Formula & Symmetry & Theory & Remark & Result \\
\hline
Al$_{3}$As$_{2}$Sb & I$\bar{4}$m2 & PET-MAD-S 1.6 (machine-learned potential) & - & volume of the conventional unit cell 300.3 Å³; number of atoms in the cell 12 \\
AlIn$_{3}$Sb$_{4}$ & R3m & DFT-PBEsol & - & volume of the conventional unit cell (hexagonal axes) 796.8 Å³; number of atoms in the cell 24 \\
Pt3RhCu2Al6 & I4mm & N12 & - & volume of the conventional unit cell (24 atoms) 329.8 Å³ \\
Ti$_{2}$Mn$_{3}$Li$_{4}$O$_{10}$ & P$\bar{1}$ & r2SCAN+U & - & volume of the conventional unit cell (19 atoms) 191.0 Å³ \\
CuAu-ordered InCuSe$_{2}$ & - & PET-OMat-S (machine-learned potential) & - & volume of the conventional unit cell 101.4 Å³; number of formula units Z 1; volume per atom 25.35 Å³ \\
BiAu$_{2}$Mg & P4/mmm & DFT-r2SCAN & - & volume of the conventional unit cell (Z = 1) 83.44 Å³; volume per atom 20.86 Å³ \\
PbGeO$_{3}$ & R32 & MACE-MPA-0 (machine-learned potential) & - & volume of the conventional unit cell (hexagonal axes) 400.0 Å³; number of atoms in the cell 30 \\
SnGeSeTe & R3m & DFT (LDA) & - & volume of the conventional unit cell (hexagonal axes, 12 atoms) 311.7 Å³ \\
AlPtCoTi & I$\bar{4}$m2 & EAM (force field) & doubtful: it relaxed to a cell whose proportions differ from the given one's by over 8% & volume of the conventional unit cell 117.3 Å³; number of atoms in the cell 8; volume per atom 14.67 Å³ \\
ReCuO$_{4}$ & I$\bar{4}$ & mBEEF & - & volume of the conventional unit cell (12 atoms) 273.2 Å³ \\
Y2Ge & Cmcm & DFT-r2SCAN & - & volume of the conventional unit cell 319.1 Å³; number of formula units Z 4; volume per atom 26.59 Å³ \\
Ca4O3F2 & C2/m & DFT-r2SCAN & - & volume of the conventional unit cell (18 atoms) 274.7 Å³ \\
Sn$_{3}$Si$_{3}$C$_{4}$Ge$_{2}$ & P3m1 & PET-MAD-S 1.6 (machine-learned potential) & - & volume of the conventional unit cell 196.0 Å³; number of formula units Z 1; volume per atom 16.33 Å³ \\
W$_{3}$TaSSe$_{7}$ & P3m1 & r2SCAN+D3(BJ) & - & volume of the conventional unit cell (Z = 1) 246.8 Å³ \\
ZnNi2In & P4/mmm & rMS-RPBEl & - & volume of the conventional unit cell (4 atoms) 54.10 Å³ \\
MgCaSe$_{2}$ & R$\bar{3}$m & PET-MAD-S 1.6 (machine-learned potential) & - & volume of the conventional unit cell (hexagonal axes) 278.8 Å³; number of atoms in the cell 12; volume per atom 23.23 Å³ \\
ZrSc3Au4 & I4mm & DFT-HSE06 & - & volume of the conventional unit cell (Z = 2) 323.8 Å³ \\
tetragonal perovskite TiBaO$_{3}$ & - & PBEsol+U & doubtful & volume of the conventional unit cell (Z = 1) 64.32 Å³ \\
CuGe$_{4}$SSe$_{4}$ & R3m & DFT-PBEsol & - & volume of the conventional unit cell (hexagonal axes, 30 atoms) 628.8 Å³; volume per atom 20.96 Å³ \\
Cu$_{2}$Li$_{3}$Cl$_{5}$ & C2/m & MACE-MPA-0 (machine-learned potential) & - & volume of the conventional unit cell (Z = 2) 419.9 Å³ \\
PdAu3Zn4 & P4/mmm & DFT (LDA) & - & volume of the conventional unit cell 116.4 Å³; number of atoms in the cell 8; volume per atom 14.55 Å³ \\
Li6Mn2O5 & C2 & DFT-r2SCAN & - & volume of the conventional unit cell (Z = 2) 247.8 Å³ \\
Ti$_{2}$LuNaO$_{6}$ & Pmc2$_{1}$ & DFT-r2SCAN & - & volume of the conventional unit cell (20 atoms) 217.2 Å³; volume per atom 10.86 Å³ \\
hexagonal barium nickelate & P6$_{3}$mc, No. 186 & BEEF-vdW & - & volume of the conventional unit cell 138.7 Å³; number of formula units Z 2 \\